Computed values

Task: estimate the DFT-r2SCAN result for Al₃SrB (space group P1̄).
Answer: cell volume 402.8 Å³, number of atoms in the cell 20 and volume per atom 20.14 Å³

Q: What does r2SCAN+rVV10 give for CHN5O3 (space group Cc)?
A: The cell volume (40 atoms) is 423.6 Å³.

Q: What does r2SCAN+rVV10 give for Sn₂Rh₃ScSr (space group P4/nmm)?
A: The cell volume is 280.8 Å³ and the number of formula units Z is 2.

Task: estimate the DFT-PBE result for NaH₆TeO₆F (space group R3).
Answer: cell volume (hexagonal axes) 438.7 Å³, number of formula units Z 3 and volume per atom 9.750 Å³

Q: What does DFT-r2SCAN give for ZnPt₄ (space group I4/m)?
A: The cell volume is 149.6 Å³, the number of formula units Z is 2 and the volume per atom is 14.96 Å³.

Q: What does rSCAN give for LiKO (space group F4̄3m)?
A: The cell volume is 194.3 Å³ and the number of formula units Z is 4.

Q: What does DFT-r2SCAN give for Pd₈SiTe₂ (space group C2/m)?
A: The cell volume is 362.8 Å³ and the number of formula units Z is 2.

Q: What does MACE-MPA-0 (machine-learned potential) give for orthorhombic nickel germanide?
A: The cell volume is 109.7 Å³, the number of formula units Z is 4 and the volume per atom is 13.71 Å³.

Q: What does DFT (LDA) give for SnSiGe₂ (space group P4̄m2)?
A: The cell volume (4 atoms) is 94.69 Å³.

Q: What does r2SCAN+U give for CrAuCuO₅ (space group Cmc2₁)?
A: The cell volume (32 atoms) is 479.4 Å³.

Q: What does HSE03 give for Al₂Sc (space group P6/mmm)?
A: The cell volume is 54.76 Å³, the number of formula units Z is 1 and the volume per atom is 18.25 Å³.

Task: estimate the r2SCAN+rVV10 result for C₁₅H₁₈N₂O₅ (space group P1̄).
Answer: cell volume 688.0 Å³ and number of formula units Z 2

Q: What does HSEsol give for Cd₄P₂I₃ (space group Pbca)?
A: The cell volume (Z = 8) is 2040 Å³ and the volume per atom is 28.33 Å³.

Q: What does DFT (LDA) give for GeBi2Te4 (space group R3m)?
A: The cell volume (hexagonal axes, 21 atoms) is 664.5 Å³.

Q: What does DFT-r2SCAN give for ReRb₃O₅ (space group P1̄)?
A: The cell volume (36 atoms) is 769.7 Å³ and the volume per atom is 21.38 Å³.

Task: estimate the SOGGA result for HfHgN₂ (space group R3̄m).
Answer: cell volume (hexagonal axes) 175.6 Å³, number of formula units Z 3 and volume per atom 14.63 Å³

Q: What does HSE06+D3 give for orthorhombic arsenic pentoxide?
A: The cell volume (28 atoms) is 335.2 Å³ and the volume per atom is 11.97 Å³.

Q: What does DFT-r2SCAN give for NpSi (space group Pnma)?
A: The cell volume (Z = 4) is 180.8 Å³ and the volume per atom is 22.60 Å³.

Task: estimate the AM05 result for SnIn₃Sr₃Ge₂H₃ (space group R3).
Answer: cell volume (hexagonal axes, Z = 3) 800.6 Å³

Q: What does DFT-r2SCAN give for Ni3Cd4 (space group R-3m)?
A: The cell volume (hexagonal axes, Z = 3) is 378.4 Å³ and the volume per atom is 18.02 Å³.

Task: estimate the DFT-PBE result for CoV₄Sb₂ (space group I4/mcm).
Answer: cell volume 456.1 Å³ and number of formula units Z 4

Task: estimate the GFN1-xTB (tight binding) result for Ge₃Si (space group P4̄m2).
Answer: cell volume 94.88 Å³ and number of atoms in the cell 4

Q: What does rVV10 give for TiSSe (space group P2₁/m)?
A: The cell volume is 126.8 Å³ and the number of formula units Z is 2.

Task: estimate the DFT-r2SCAN result for GaTiFe₂ (space group Fm3̄m).
Answer: cell volume 211.8 Å³ and number of formula units Z 4

Task: estimate the DFT-PBEsol result for ZnAgMg₂Ba (space group I4mm).
Answer: cell volume 253.5 Å³ and number of formula units Z 2

Q: What does DFT-r2SCAN give for TaRh₂Si (space group I4/mmm)?
A: The cell volume is 114.2 Å³ and the number of atoms in the cell is 8.

Q: What does PET-OMat-S (machine-learned potential) give for Ti₃NbO₈ (space group C2/m)?
A: The cell volume is 267.1 Å³ and the number of formula units Z is 2.

Q: What does r2SCAN+rVV10 give for Ni₆Rh₆Ir₂WMo (space group I4̄2m)?
A: The cell volume is 409.9 Å³ and the number of formula units Z is 2.

Task: estimate the LAK result for AuGe2 (space group Fm-3m).
Answer: cell volume (12 atoms) 257.6 Å³ and volume per atom 21.47 Å³

Q: What does r2SCAN+D3(BJ)-ATM give for AlV₅ (space group Cmmm)?
A: The cell volume (Z = 2) is 161.0 Å³.

Task: estimate the DFT-r2SCAN result for Cu6Zn6Sn (space group Immm).
Answer: cell volume (26 atoms) 358.8 Å³

Task: estimate the vdW-DF3-opt2 result for C6F8O4 (space group P-1).
Answer: cell volume (18 atoms) 212.5 Å³